Computed values

When SrGa2Te4 (Cccm) is calculated with ensemble Monte Carlo (on r2SCAN's valleys corrected by HSE06), the mean velocity of electrons over their first 50 nm at 20 kV/cm is 0.56 10⁷ cm/s and the drift velocity of electrons at 20 kV/cm is 0.692 10⁷ cm/s.